Calculated properties

Formula, Symmetry, System, Method, Remark, Result
CaY₂PuN₄, "P2/m, #10", -, r2SCAN meta-GGA, -, formation energy relative to the convex hull 36 meV per atom; cohesive energy of the solid 5.76 eV atom⁻¹; N(E_F) 0.004 per eV per atom; bare Sommerfeld coefficient 0.08 mJ/(mol K²); D_calc 7.26 g cm⁻³; E_form (SOC) -1.685 eV atom⁻¹
amorphous Ni₆₉Mg₁₂Si₁₉ (at.%), -, -, r2SCAN meta-GGA, a learned potential made the glass, phonon contribution to the entropy at room temperature 3.36 k_B per atom; energy of zero-point motion 41.2 meV per atom
MnCr₂IrO₈, "Cmmm, #65", -, r2SCAN+U, -, formation energy relative to the convex hull 5 meV per atom; N(E_F) 0.25 per eV per atom; bare Sommerfeld coefficient 7.1 mJ/(mol K²); D_calc 6.74 g cm⁻³; E_form (SOC) -1.776 eV atom⁻¹
Ni₃Cr₂V(PO₄)₆, "R3, #146", -, r2SCAN+U, -, formation energy relative to the convex hull 114 meV per atom; N(E_F) 0.24 per eV per atom; bare Sommerfeld coefficient 19.8 mJ/(mol K²); D_calc 3.60 g cm⁻³
Ca₃Y₃AgS₈, "R3̄m, #166", -, r2SCAN meta-GGA, -, Cv (T = 50 K) 98 J/(mol K); Cv (T = 100 K) 220 J/(mol K); Cv (T = 200 K) 321 J/(mol K); Cv (T = 298 K) 348 J/(mol K); Cv (T = 600 K) 368 J/(mol K); Cv (T = 1000 K) 372 J/(mol K)
GaAlSe3, R32, -, PET-OMAD-S (machine-learned potential), -, lowest Γ-point phonon frequency excluding acoustic modes (imaginary reported as negative) 68.21 1/cm; average linear CTE at room temperature 12.04 ×10⁻⁶ K⁻¹; Grüneisen coefficient at a temperature of 300 K 1.454; C_p(300 K) 119.25 J/(mol K); entropy S at T = 298.15 K 171.20 J/(mol K)
Zr2Ni3Si4, Cmce, -, r2SCAN meta-GGA, -, formation energy relative to the convex hull 9 meV per atom; cohesive energy of the solid 5.70 eV atom⁻¹; N(E_F) 0.35 per eV per atom; bare Sommerfeld coefficient 7.29 mJ/(mol K²); D_calc 6.42 g cm⁻³
ScHf2Zn, I4/mmm, -, r2SCAN meta-GGA, -, formation energy relative to the convex hull 68 meV per atom; cohesive energy of the solid 4.69 eV atom⁻¹; N(E_F) 0.81 per eV per atom; bare Sommerfeld coefficient 7.64 mJ/(mol K²); D_calc 9.49 g cm⁻³; E_form (SOC) -0.137 eV atom⁻¹
VPtGa, "Cmcm, #63", uniaxially strained by -1.5% along [010], PBEsol+DMFT, -, Sommerfeld coefficient γ 15.846 mJ/(mol K²)
CrZrTe₄, "P2/m, #10", -, r2SCAN+rVV10, -, formation energy relative to the convex hull 51 meV per atom; cohesive energy of the solid 3.97 eV atom⁻¹; N(E_F) 0.38 per eV per atom; bare Sommerfeld coefficient 5.40 mJ/(mol K²); D_calc 6.33 g cm⁻³; E_form (SOC) -0.682 eV atom⁻¹
CaLa₃Ag₂, "Pmc2₁, #26", -, r2SCAN meta-GGA, -, formation energy relative to the convex hull 23 meV per atom; cohesive energy of the solid 3.45 eV atom⁻¹; N(E_F) 1.08 per eV per atom; bare Sommerfeld coefficient 15.36 mJ/(mol K²); D_calc 5.97 g cm⁻³
Ba₂YAlS₅, "Cmc2₁, #36", -, r2SCAN+rVV10, -, Cv (T = 50 K) 59.4 J/(mol K); Cv (T = 100 K) 126.9 J/(mol K); Cv (T = 200 K) 186.3 J/(mol K); Cv (T = 298 K) 205.2 J/(mol K); Cv (T = 600 K) 219.6 J/(mol K); Cv (T = 1000 K) 222.3 J/(mol K)